Calculated properties

Q: What does r2SCAN+U give for orthorhombic As2 Cr2 O9 Rb2 (Pnma, no. 62)?
A: The electron density-of-states effective mass is 3.2 m_e, the effective density of states at the conduction band edge at 300 K is 1.4e+20 cm⁻³, the energy separation to the next conduction band of the same spin is 0.00 eV, the absolute energy difference between the majority- and minority-spin conduction band edges is 0.04 eV, the effective mass of holes is 5.9 m_e and the hole DOS effective mass is 3.5 m_e.

Task: estimate the r2SCAN+U+rVV10 result for K3Mn2Cl7 (I4/mmm).
Answer: electron density-of-states effective mass 8.9 m_e, effective density of states at the conduction band edge at 300 K 6.6e+20 cm⁻³, energy separation to the next conduction band of the same spin 0.00 eV, effective mass of holes 6.0 m_e, hole DOS effective mass 7.0 m_e and effective DOS N$_{v}$ (T = 300 K) 4.7e+20 cm⁻³